Calculated properties

Task: estimate the r2SCAN result for TiSe [P63/mmc] (+1% uniaxial strain along [0001], other dimensions held) (remark: without LO-TO splitting).
Answer: top optical phonon 257 cm⁻¹

Task: estimate the PBEsol result for MgCdHg4Te6 [P3m1] (+1.5% equibiaxial strain in (0001), other strain components zero) (remark: without LO-TO splitting).
Answer: top optical phonon 244 cm⁻¹

Task: estimate the MACE-MPA-0 (machine-learned potential) result for Ba2VO4 [I4/mmm] (+1% isotropic strain within the (100) plane) (remark: without LO-TO splitting).
Answer: top optical phonon 444 cm⁻¹

Task: estimate the r2SCAN result for Pb3Sn2SeTe4 [R-3m] (+0.8% isotropic strain within the (11-20) plane) (remark: without LO-TO splitting).
Answer: top optical phonon 135 cm⁻¹

Q: What does PBEsol give for Cu3AgIn [Cm] (remark: without LO-TO splitting)?
A: The top optical phonon is 201 cm⁻¹.

Task: estimate the rVV10 result for HgGaI4 [P-1] (remark: without LO-TO splitting).
Answer: top optical phonon 226 cm⁻¹

Q: What does PBEsol give for Cd2OTe [I-42d] (+1.5% isotropic strain within the (001) plane) (remark: without LO-TO splitting)?
A: The top optical phonon is 400 cm⁻¹.

Task: estimate the HSE06 result for NiSiO3 [R-3] (uniaxial strain ε = -0.75% along [0001]) (remark: without LO-TO splitting).
Answer: top optical phonon 807 cm⁻¹

Task: estimate the r²SCANh result for Sr3Ta2O8 [R-3m] (remark: without LO-TO splitting).
Answer: top optical phonon 915 cm⁻¹

Task: estimate the HSE06+D3(BJ) result for VTaCSe2 [P3m1] (+0.75% isotropic strain within the (11-20) plane) (remark: without LO-TO splitting).
Answer: top optical phonon 630 cm⁻¹

Q: What does r2SCAN give for NbPt2Cu [Pmmm] (remark: without LO-TO splitting)?
A: The top optical phonon is 220 cm⁻¹.

Task: estimate the r2SCAN result for Y2BiWO8 [Cmmm] (remark: has imaginary modes; without LO-TO splitting).
Answer: top optical phonon 813 cm⁻¹